DFT results

Task: estimate the r²SCAN result for S2Se3TeY6 (space group C2/m).
Answer: unscreened free-electron (Drude) plasma energy 3.66 eV, minimum Drude plasma frequency over polarization directions 3.01 eV, lowest plasmon energy ħω_pl 2.73 eV, transparency window width above the plasmon energy 0.00 eV, −ε′/ε″ (633 nm) 1.1 and percentage of solar radiation absorbed by an opaque slab 39 %

Q: What does r²SCAN give for RaB6 (space group Pm-3m)?
A: The κ_ph,a (300 K, r2SCAN BTE) is 46.64 W/mK, the BTE-calculated b-direction phonon thermal conductivity κ_ph at 300 K in r2SCAN is 46.64 W/mK, the lattice thermal conductivity along the c axis at 300 K (BTE, r2SCAN) is 46.64 W/mK, the phonon mean-free-path at a normalised accumulated thermal conductivity of 0.5 at 300 K (Peierls–Boltzmann equation, r²SCAN) is 265.7 nm, the mean κ_lat at 300 K with no phonon–isotope scattering (r2SCAN phonon BTE) is 51.80 W/mK and the r2SCAN BTE 4ph share of heat-carrying phonon scattering at T = 300 K is 4.3 %.

Task: estimate the r2SCAN-L result for In2Ga2P3Sb (space group Cm).
Answer: calculated E_gap 0.0 eV

Q: What does r²SCAN give for TiNb2B6 (space group P6/mmm)?
A: The width of the hyperbolic region is 0.00 eV and the interband ε_2 averaged over 800–2500 nm is 30.

Q: What does r²SCAN give for O2Sc2Se (space group P6_3/mmc) (at a temperature of 600 K)?
A: The lattice thermal conductivity along the a axis within a single 100 nm grain is 5.2 W/mK, the intragrain lattice thermal conductivity along b for a grain size of 100 nm is 5.2 W/mK and the intragrain lattice thermal conductivity along c for a grain size of 100 nm is 4.9 W/mK.

Task: estimate the PET-OMAD-S (machine-learned potential) result for Cd5Se2Te3 (space group I-4m2).
Answer: mean atomic volume 32 Å³ per atom

Task: estimate the r2SCAN+U result for Ba3Fe2O9Sn (space group P-3m1).
Answer: average Bader volume of Ba 20.5 Å³, average Bader volume of Fe 7.2 Å³, average Bader volume of Sn 9.6 Å³ and average Bader volume of O 12.2 Å³

Q: What does HSE06 + spin-orbit coupling give for Ge3SeTe2 (space group P-3m1)?
A: The ratio of a-axis electrical conductivity to relaxation time at 600 K without doping is 0.41 ×10¹⁸ per Ω m s, the ratio of a-axis electrical conductivity to relaxation time at 900 K without doping is 2.6 ×10¹⁸ per Ω m s and the intrinsic σ/τ along c at 900 K is 2.4 ×10¹⁸ per Ω m s.

Q: What does PET-OMat-S (machine-learned potential) give for SrMgCu2Zn2 (space group P-3m1)?
A: The lowest Γ-point phonon frequency excluding acoustic modes (imaginary reported as negative) is 80.35 cm⁻¹.

Q: What does r²SCAN give for GdCuO2 (space group R-3m)?
A: The nearest-neighbour Cu–O distance is 1.80 Å and the nearest-neighbour Gd–O distance is 2.33 Å.

Q: What does r2SCAN+rVV10 give for AgPSe (space group Pnma)?
A: The total magnetic moment per atom is 0.0 Bohr magnetons per atom.

Task: estimate the r2SCAN+rVV10 result for a hexagonal Zr (0001)/cubic Li2Se (111) junction.
Answer: shortest nearest-neighbor distance across the interface 2.77 Å and interface dipole 2.54 eV

Q: What does r²SCAN give for keatite (O2Si)?
A: The occupation n_3p per Si atom is 0.9, the occupied Si 3p band center relative to the valence band maximum is -4.57 eV, the occupation n_2p per O atom is 5.2 and the occupied O 2p band center relative to the valence band maximum is -2.68 eV.

Task: estimate the r2SCAN + spin-orbit coupling result for n-type conduction in zavaritskite (BiFO).
Answer: max. power factor/τ (T = 300 K) 3.5 ×10¹⁰ W/(m K² s), max. power factor/τ (T = 600 K) 9.2 ×10¹⁰ W/(m K² s) and max. power factor/τ (T = 900 K) 18 ×10¹⁰ W/(m K² s)

Q: What does PBEsol give for As2Mo (space group C2/m)?
A: The Debye temperature from elastic wave velocities is 442.2 K.

Q: What does r²SCAN give for Na2Li2NpO4 (space group C2/m)?
A: The nearest-neighbour Li–O distance is 1.90 Å, the nearest-neighbour Np–O distance is 2.18 Å and the nearest-neighbour Na–O distance is 2.43 Å.